Computed values

DFT (r2SCAN) predicts that intermetallic BaAuAl (P4/nmm, No. 129) has a real part of the relative permittivity at 633 nm of 1.1 and an Im(ε) at 633 nm of 19.
r2SCAN+rVV10 gives SrCrC (P4/nmm) a real part of the relative permittivity at 633 nm of 0.34 and an Im(ε) at 633 nm of 9.3.
DFT (r2SCAN) gives intermetallic LaAgSn (P6̄m2, No. 187) a real part of the relative permittivity at 633 nm of 2.6 and an Im(ε) at 633 nm of 16.
DFT (r2SCAN) gives intermetallic SrPd₂InSn (P2₁/m, No. 11) a real part of the relative permittivity at 633 nm of -10 and an Im(ε) at 633 nm of 9.1.
DFT (r2SCAN) predicts that intermetallic NbAgAu (P4/nmm, No. 129) has a real part of the relative permittivity at 633 nm of -7.0 and an Im(ε) at 633 nm of 23.
DFT (r2SCAN) predicts that intermetallic Sc₃HfIr₁₂ (P4/mmm, No. 123) has a real part of the relative permittivity at 633 nm of -6.8 and an Im(ε) at 633 nm of 28.
DFT (r2SCAN) gives intermetallic La₂Pd₄InSn₃ (P4̄m2, No. 115) a real part of the relative permittivity at 633 nm of -5.8 and an Im(ε) at 633 nm of 14.
DFT (r2SCAN) predicts that Sc₂Zr₂SbAs (I4mm, No. 107) has a real part of the relative permittivity at 633 nm of 0.99 and an Im(ε) at 633 nm of 16.
DFT (r2SCAN) predicts that intermetallic Sc₅In₂Bi (I4/mcm, No. 140) has a real part of the relative permittivity at 633 nm of -0.88 and an Im(ε) at 633 nm of 16.
DFT (r2SCAN) predicts that In₂TiTa₂S₆ (indium titanium tantalum sulfide) (C2/m, No. 12) has a real part of the relative permittivity at 633 nm of 4.3 and an Im(ε) at 633 nm of 8.5.
DFT (r2SCAN) predicts that La₂Pt₄SnSi₃ (lanthanum platinum tin silicide) (P4̄m2, No. 115) has a real part of the relative permittivity at 633 nm of -1.2 and an Im(ε) at 633 nm of 13.
DFT (r2SCAN) predicts that intermetallic La₆RhIr₂Pd (R3, No. 146) has a real part of the relative permittivity at 633 nm of 2.4 and an Im(ε) at 633 nm of 13.
DFT (r2SCAN) predicts that intermetallic TiMnAl₂ (Cmcm, No. 63) has a real part of the relative permittivity at 633 nm of 1.6 and an Im(ε) at 633 nm of 21.
r2SCAN+rVV10 gives Y6GeAs2Te3 (C2/m) a real part of the relative permittivity at 633 nm of 7.7 and an Im(ε) at 633 nm of 7.8.
DFT (r2SCAN) gives Ag₆InSb (silver indium antimonide) (P6̄m2, No. 187) a real part of the relative permittivity at 633 nm of -19 and an Im(ε) at 633 nm of 16.
DFT (r2SCAN) predicts that TiRuP (titanium ruthenium phosphide) (Pnma, No. 62) has a real part of the relative permittivity at 633 nm of 6.8 and an Im(ε) at 633 nm of 27.